VTaC2 [P4/mmm, No. 123] by r2SCAN meta-GGA -> total magnetic moment 0.00 μB/formula unit
Fe3Tl4Cl12 [C2/m, No. 12] by r2SCAN+U+rVV10 -> total magnetic moment 0.00 μB/formula unit
ScAsO3 [R3m, No. 160] by r2SCAN+rVV10 -> total magnetic moment 0.00 μB/formula unit
Ni2Co2MgB4 [P-4m2, No. 115] by GGA-PBE -> total magnetic moment 0.00 μB/formula unit
BiGd3O6 [C2/m, No. 12] by r2SCAN meta-GGA (remark: the magnetic order is undecided) -> total magnetic moment 2.33 μB/formula unit
In3ZnCoCa [Cmcm, No. 63] by GGA-PBE -> total magnetic moment 0.00 μB/formula unit
PuThK2Te4 [P2/m, No. 10] by r2SCAN+rVV10 -> total magnetic moment 0.00 μB/formula unit
SnZnCaN2 [P21/c, No. 14] by r2SCAN meta-GGA -> total magnetic moment 0.00 μB/formula unit
Au4Mg6Ac [P-6m2, No. 187] by r2SCAN meta-GGA -> total magnetic moment 0.00 μB/formula unit
CaY2Se4 [I-42d] by r2SCAN meta-GGA -> total magnetic moment 0.00 μB/formula unit
lithium boron nitride [C2/c, No. 15] by r2SCAN+rVV10 -> total magnetic moment 0.00 μB/formula unit
Cr2La3N6 [I4/mmm, No. 139] by r2SCAN meta-GGA -> total magnetic moment 0.00 μB/formula unit
Nb4CuTe2Se6 [P63mc, No. 186] by r2SCAN meta-GGA -> total magnetic moment 0.00 μB/formula unit
Al3BO6 [P21, No. 4] by r2SCAN meta-GGA -> total magnetic moment 0.00 μB/formula unit
pyrochlore cadmium pyroantimonate by r2SCAN meta-GGA -> total magnetic moment 0.00 μB/formula unit
hexagonal barium fluoride by r2SCAN meta-GGA -> total magnetic moment 0.00 μB/formula unit